Computed values

2H-SiC [P63mc] by PBEsol -> cell volume 41.36 Å³, number of atoms in the cell 4, volume per atom 10.34 Å³
monoclinic Ba4SnAt4 [C2/m] by r2SCAN+rVV10 -> cell volume 906.8 Å³, number of atoms in the cell 18
tetragonal MnNiBi [P4/nmm] by r2SCAN+rVV10 -> cell volume 108.6 Å³, number of formula units Z 2
tetragonal cadmium germanium diphosphide (CdGeP2) [P-4m2] by PET-OMat-S (machine-learned potential) -> cell volume (4 atoms) 93.08 Å³
tetragonal Sr3CaZn2 [P4/mmm] by r2SCAN -> cell volume 214.3 Å³, number of formula units Z 1
In3Al2BN6 [P31m] by PET-OMat-S (machine-learned potential) -> cell volume 147.7 Å³, number of formula units Z 1
KIrF6 [R-3m] by PBEsol -> cell volume (hexagonal axes, Z = 3) 365.9 Å³
monoclinic MoB2O6 [C2] by r2SCAN -> cell volume (Z = 2) 222.7 Å³, volume per atom 12.37 Å³
tetragonal TiV2N [P4/nmm] by HSE06 -> cell volume (Z = 2) 91.42 Å³
cubic CdIn7 [Fm-3m] by MACE-MPA-0 (machine-learned potential) -> cell volume (32 atoms) 853.1 Å³
rhombohedral YbHfO3 [R3c] by r2SCAN -> cell volume (hexagonal axes, 30 atoms) 392.4 Å³
monoclinic SrZnAs [C2/m] by r2SCAN -> cell volume (Z = 4) 303.9 Å³
triclinic C14H15N3O4 [P-1] by r2SCAN+rVV10 -> cell volume (Z = 2) 634.3 Å³
triclinic PtSnBr4Cl2 [P1] by rev-vdW-DF2 -> cell volume (Z = 1) 233.8 Å³
PtTa2S4Se2 [C2/m] by HSE06+D3(BJ) -> cell volume 339.5 Å³, number of formula units Z 2
orthorhombic MoRu3Al2 [Cmmm] by r2SCAN -> cell volume 165.7 Å³, number of atoms in the cell 12, volume per atom 13.80 Å³
Y2Rh6BC [Fm-3m] by r2SCAN -> cell volume (Z = 4) 577.2 Å³
orthorhombic LaAuZnGe [Cmcm] by r2SCAN -> cell volume (16 atoms) 349.8 Å³
orthorhombic TaGeSi [F222] by PBEsol -> cell volume (24 atoms) 363.5 Å³, volume per atom 15.15 Å³
tetragonal MnFeTe2 [P-4m2] by r2SCAN -> cell volume (Z = 1) 113.6 Å³
monoclinic RbCsZn2AsP [C2/m] by PET-MAD-S 1.6 (machine-learned potential) -> cell volume 677.1 Å³, number of atoms in the cell 24
orthorhombic Sr2LaIr [Amm2] by r2SCAN+rVV10 -> cell volume 298.6 Å³, number of atoms in the cell 8
Pd4B [P63/mmc] by r2SCAN -> cell volume 275.8 Å³, number of formula units Z 4
rock-salt lead monoselenide by SCAN -> cell volume (Z = 4) 233.0 Å³